DFT results

MACE-MPA-0 (machine-learned potential) predicts that LiCuSn (P63/mmc) has a unit cell volume (Z = 2) of 103.2 Å³. PBEsol+SOC predicts that TaAl3 (Fm-3m) has a unit-cell volume of 257.2 Å³ and a number of atoms in the cell of 16. DFT (r2SCAN) gives Mg2Pt3Si (R-3m) a unit cell volume (hexagonal axes) of 288.3 Å³ and a number of formula units Z of 3. DFT (r2SCAN) predicts that Zr2Co12As7 (P-6) has a unit cell volume (Z = 1) of 270.9 Å³. SevenNet-0 (machine-learned potential) gives RbKAl2F8 (Cmmm) a conventional cell volume of 338.8 Å³, a number of formula units Z of 2 and a volume per atom of 14.11 Å³. MACE-MPA-0 (machine-learned potential) gives Sc2MnAuC (P4/mmm) (remark: not the ground state) a volume of the unit cell of 77.55 Å³, a number of atoms in the cell of 5 and a volume per atom of 15.51 Å³. DFT (r2SCAN) predicts that cubic perovskite BaNbO3 has a unit cell volume (Z = 1) of 68.92 Å³. DFT (r2SCAN) predicts that Cs3LiSn4 (P-4m2) has a unit cell volume of 366.2 Å³, a number of formula units Z of 1 and a volume per atom of 45.78 Å³. optPBE-vdW gives C10H2CuF12O4 (P-1) a unit-cell volume of 337.1 Å³ and a number of formula units Z of 1. DFT (r2SCAN) predicts that HfZrAg (P4/mmm) has a unit-cell volume (Z = 2) of 124.9 Å³ and a volume per atom of 20.82 Å³. r²SCAN+rVV10 gives VPt2Sb3 (P63/mmc) a cell volume V (Z = 2) of 247.9 Å³. DFT (r2SCAN) predicts that Ho4Ag2O7 (C2/m) has a volume of the unit cell (Z = 4) of 812.8 Å³.